Simulation summary

## Sr2CuIn7 [P-4m2]
DFT-r2SCAN results
resistivity × MFP, worst axis: 83.1 ×10⁻¹⁶ Ω m²

## CaMgO2 [Pnma]
DFT-r2SCAN results
shear modulus of elasticity: 77.3 GPa
elastic modulus: 193 GPa
Poisson ratio (ν): 0.25
density ρ: 3.40 g cm⁻³
bulk modulus of elasticity: 127 GPa
A^U: 0.49

## ordered CrMnFeGe0.5Si0.5 [P-4m2]
DFT-r2SCAN results
electric field gradient (EFG) Vzz at germanium nuclei: 5.43 ×10²¹ V/m²
EFG asymmetry (Ge): 0.00
magnitude of the Ge quadrupole coupling constant: 25.7 MHz
highest-frequency Ge NQR line: 4.29 MHz
electric field gradient (EFG) Vzz at silicon nuclei: 0.96 ×10²¹ V/m²
EFG asymmetry (Si): 0.00

## P42/mnm SnO2(110) on F-43m SiC(110)
r²SCAN+rVV10 results
work of interfacial separation: 1.81 J/m^2
shortest interfacial contact distance: 1.68 Å
interface dipole barrier: 0.891 eV

## Ca4RhAu [P4/mmm]
DFT-r2SCAN results
D(EF): 0.33 per eV per atom

## CsSmO2 [P63/mmc], at T = 600 K
DFT-r2SCAN results
single-grain lattice thermal conductivity κl (a axis, 100 nm grain): 2.9 W m-1 K-1
single-grain lattice thermal conductivity κl (b axis, 100 nm grain): 2.9 W m-1 K-1
lattice thermal conductivity along the c axis within a single 100 nm grain: 1.6 W m-1 K-1

## Rb2ScInBr6 [R-3]
DFT-r2SCAN results
remark: doubtful
hole effective mass mh* harmonically averaged over directions: 0.904 m_e

## CaAlTaO5 [C2/c], titanium atom occupying a tantalum lattice site (Ti_Ta)
r²SCAN with HSE06 band edges results
emission bandwidth at 300 K for electron capture by a center of charge 0: 0.76 eV

## KHoS2 [R-3m]
r²SCAN+rVV10 results
energy separation between the two highest valence bands: 0.00 eV

## siderite (FeCO3) [R-3c]
revPBE+D3 results
remark: D3 may have made this false
total (electronic + ionic) dielectric constant: 11.7
experiment: static permittivity 6.78 (siderite, average value, mineral powder)

## tristrontium tungstate [R-3], niobium atom occupying a tungsten lattice site (Nb_W), crystallographic site 3b, atomic coordinates (0, 0, 0.5)
DD-RSH-CAM results
remark: further charges may be stable
trap level Et − Ev (+/−): 2.33 eV
trap depth Ec − Et (+/−): 4.03 eV

## amorphous Fe66Zr17Ga10Mo7
DFT-r2SCAN results
remark: a learned potential made the glass
harmonic specific heat at 500 K: 0.368 J/g·K
harmonic specific heat at 600 K: 0.371 J/g·K

## La3Ni2Ga [P21/c]
DFT-r2SCAN results
atomic volume: 24.9 Å^3/atom

## Lu2PbCl2 [R-3m]
optB88-vdW results
wavenumber of the lowest-lying optical phonon at the Brillouin zone centre (negative if imaginary): 86.51 1/cm

## MgHfPd2Bi2 [I-42d], n-type carriers
r²SCAN with spin–orbit coupling results
remark: The undoped crystal's own electrons and holes change the coefficient by 10 μV/K or more up to 10¹⁹ per cm³ at 300 K, up to 10²⁰ at 600 K and up to 10²⁰ at 900 K, and the second set's often at heavier doping and lower temperature too. Those values, of which some even have their sign reversed, hang on the overlap, and on giving electrons and holes the same relaxation time. HSE06 gives these bands no gap
peak τ-scaled power factor σS²/τ at 300 K: 10 ×10¹⁰ W/(m K² s)
peak τ-scaled power factor σS²/τ at 600 K: 30 ×10¹⁰ W/(m K² s)
peak τ-scaled power factor σS²/τ at 900 K: 47 ×10¹⁰ W/(m K² s)

## LaGaTeO6 [P-31c]
DFT-HSE06 results
computed band-gap energy: 5.28 eV

## LaAg2O4 [C2/c]
r²SCAN shifted to the HSE06 gap results
computed excess of the optical onset over the energy gap: 0.09 eV
direct optical absorption onset E_onset at 10 μm⁻¹: 1.76 eV
linear absorption coefficient (direct transitions, 589 nm): 16 per μm
ideal solar cell efficiency for a 0.5 μm thick absorber with direct absorption only: 25.9 %

## LaMgRu [P-62m]
DFT-r2SCAN results
electric field gradient (EFG) Vzz at lanthanum nuclei: -4.99 ×10²¹ V/m²
EFG asymmetry (La): 0.83
magnitude of the La quadrupole coupling constant: 24.8 MHz
highest-frequency La NQR line: 4.93 MHz
electric field gradient (EFG) Vzz at magnesium nuclei: -0.81 ×10²¹ V/m²
EFG asymmetry (Mg): 0.08

## La4O3N [Pm-3m], (1 0 0) slab
DFT-r2SCAN results
specific surface energy: 0.87 J/m^2

## Cr2RuIr9 [P4/mmm], 193Ir Mössbauer parameters
DFT-r2SCAN results
mean isomer shift δ with respect to metallic iridium: 0.56 mm/s

## Zr11Co4In9 [Cmmm]
DFT-r2SCAN results
D(EF): 0.40 per eV per atom

## (ClO2)GeF5 [C2221]
DFT-r2SCAN results
na: 1.642
refractive index for polarisation parallel to the b-axis: 1.476
refractive index for light polarized along the c axis: 1.590

## olivine-type calcium orthogermanate, (1 0 0) slab, Ca termination above 2 O
DFT-r2SCAN results
outward displacement of the outermost Ca atoms relative to the slab centre: -0.31 Å

## Y3Au2In3 [P-62m]
DFT-r2SCAN results
Im ε_inter at ħω = 0.5 eV: 51
Im ε_inter at ħω = 0.75 eV: 38
Im ε_inter at ħω = 1 eV: 39
Im ε_inter at ħω = 1.25 eV: 40
Im ε_inter at ħω = 1.5 eV: 33
Im ε_inter at ħω = 2 eV: 14

## Na2ZnBe2O4 [Cm]
DFT-HSE06 results
computed band-gap energy: 3.19 eV

## vanadium triiodide [C2/c]
r²SCAN+U+rVV10 shifted to the HSE06 gap results
computed excess of the optical onset over the energy gap: 0.20 eV
direct optical absorption onset E_onset at 10 μm⁻¹: 1.96 eV
linear absorption coefficient (direct transitions, 589 nm): 7.0 per μm
ideal solar cell efficiency for a 0.5 μm thick absorber with direct absorption only: 23.5 %

## Ag5Au3 [P2/m]
r²SCAN+rVV10 results
mean density of states in a window of roughly ±0.2 eV centred on EF: 0.243 states/eV per atom

## Ag3NSeO3 [R3c], interstitial oxygen (O_i)
r²SCAN with HSE06 band edges results
remark: further charges may be stable
number of unpaired electrons in the 0 charge state: 0.00
number of unpaired electrons in the -1 charge state: 1

## MgTi4InC2 [P-6m2]
DFT-r2SCAN results
average QTAIM charge of Mg: 0.92 e
average QTAIM charge of Ti: 1.10 e
average QTAIM charge of In: -0.82 e

## YAuIn3 [I4mm]
DFT-r2SCAN results
C_abs/V of a small sphere in water (400–700 nm): 11 μm²/μm³
C_abs/V of a small sphere in water (700–1350 nm): 3.8 μm²/μm³

## Sr4TeS3 [R-3m]
DFT-HSE06 results
optical dielectric constant: 4.56
refractive index n: 2.14
birefringence: 0.020
reflectance in the transparent region below the gap: 0.131
electronic polarisability: 30.5 Å³ per formula unit

## VSiO(PO4)2 [P4/ncc], (1 0 0) slab, a half-occupied layer of O termination above P, a half-occupied layer of O, O, O, VSiO, O, O, 2 O, P, P, 2 O and O
r²SCAN+U results
outward displacement of the outermost O atoms relative to the slab centre: 0.03 Å